Simulation summary

Crystal & Symmetry & System & Method & Remark & Result & measured \\
\hline
Sm-Rh compound Sm3Rh & Pnma & - & r2SCAN meta-GGA & 4f moments left out & log moment slope with log volume 4.07; hydrostatic bulk modulus 49.7 GPa & - \\
Se & C2/c & +0.5% biaxial strain in the (001) plane & rev-vdW-DF2 & - & calculated band gap 0.7 eV & unstrained Se (hexagonal, P3121): band gap 1.74 eV (300 K) \\